When CdTh2Te (Fm-3m) (wavelength: 633, thickness: 10) is calculated with PBEsol, from the optical spectrum, the conduction-electron plasma energy is 4.18 eV. We ran r2SCAN+rVV10, from the optical spectrum on Sc2NBr2 (P-3m1) and found that its conduction-electron plasma energy is 3.07 eV. When NiLiSb (R-3m) is calculated with r2SCAN, from the optical spectrum, the conduction-electron plasma energy is 4.92 eV. We ran r2SCAN, from the optical spectrum on OsAgO2Cl2 (Amm2) and found that its conduction-electron plasma energy is 4.45 eV. When Ni7Ca3B2 (R-3m) is calculated with r2SCAN, from the optical spectrum, the conduction-electron plasma energy is 2.33 eV. When YSbTe (P4/nmm) is calculated with r2SCAN+rVV10, from the optical spectrum, the conduction-electron plasma energy is 4.51 eV. We ran PBEsol, from the optical spectrum on Al2ScB6 (P6/mmm) (wavelength: 555, thickness: 10) and found that its conduction-electron plasma energy is 5.76 eV. When Ni6NbTe2 (I4mm) is calculated with r2SCAN, from the optical spectrum, the conduction-electron plasma energy is 3.02 eV. When Ta5ZrC3 (P31m) is calculated with r2SCAN, from the optical spectrum, the conduction-electron plasma energy is 3.13 eV. We ran r2SCAN+D4, from the optical spectrum on hafnium triiodide (P6_3/mcm) and found that its conduction-electron plasma energy is 2.30 eV. We ran r2SCAN, from the optical spectrum on RaZn2 (P6/mmm) and found that its conduction-electron plasma energy is 4.66 eV. When AgPtY2 (Fm-3m) (wavelength: 633, thickness: 10) is calculated with PBEsol, from the optical spectrum, the conduction-electron plasma energy is 5.13 eV. When ZnPtSr (Pnma) is calculated with r2SCAN+rVV10, from the optical spectrum, the conduction-electron plasma energy is 4.23 eV. We ran r2SCAN+rVV10, from the optical spectrum on Th2BiN2 (I4/mmm) and found that its conduction-electron plasma energy is 4.03 eV. We ran r2SCAN, from the optical spectrum on Au2Zn (I4/mmm) and found that its conduction-electron plasma energy is 8.76 eV. We ran r2SCAN+rVV10, from the optical spectrum on TlIBr (I4/mmm) and found that its conduction-electron plasma energy is 4.54 eV.